Computed values

MgHg<sub>2</sub>STe<sub>2</sub> (#8) was studied in r2SCAN-L, where its volume of the unit cell equals 377.4 Å³ and its number of formula units Z equals 2.
Mn<sub>6</sub>Hg<sub>2</sub>CN (#123) was studied in MACE-MPA-0 (machine-learned potential), where its volume of the unit cell (Z = 1) equals 128.7 Å³ and its volume per atom equals 12.87 Å³.
ytterbium gallium garnet (Yb<sub>3</sub>Ga<sub>5</sub>O<sub>12</sub>) was studied in HSE06 hybrid DFT, where its volume of the unit cell (160 atoms) equals 1816 Å³.
Within DFT (PBEsol), LaRuIrGa<sub>2</sub> (#119) is found to have a volume of the unit cell of 183.6 Å³, a number of formula units Z of 2 and a volume per atom of 18.36 Å³.